First-principles data

We ran DFT-r2SCAN on Ca2AsH (P4/nmm) and found that its conventional cell volume (Z = 2) is 159.9 Å³.
When Ni2RhPt2Ru (C2) is calculated with SevenNet-0 (machine-learned potential), the volume of the unit cell is 162.8 Å³, the number of formula units Z is 2 and the volume per atom is 13.57 Å³.
When In3B2PSb4 (R3m) is calculated with MACE-MPA-0 (machine-learned potential), the conventional cell volume (hexagonal axes) is 798.8 Å³, the number of formula units Z is 3 and the volume per atom is 26.63 Å³.
When ScBN2 (Amm2) is calculated with rev-vdW-DF2, the unit cell volume (32 atoms) is 313.7 Å³ and the volume per atom is 9.802 Å³.